{"compound": "SnNbPb2O6", "space_group": "P4/mmm", "method": "DFT (PBEsol)", "energy of formation [eV/atom]": -1.7}
{"compound": "NbRh", "space_group": "P21/m", "method": "DFT-LDA", "density of states within about 0.2 eV of the Fermi level [states/eV per atom]": 0.757, "mean Fermi velocity [10⁵ m/s]": 4.507}